{"compound": "Ga8As7P", "space_group": "F-43m", "system": "Mn on Ga's site, site 16e at 0.13 0.13 0.13", "method": "r2SCAN with HSE06 band edges", "remark": "further charges may be stable", "unpaired electrons (charge 0)": 4, "unpaired electrons (charge -1)": 5}
{"compound": "Ga3GeCN3", "space_group": "Pm", "method": "DFT (PBEsol)", "static dielectric constant": 10.9}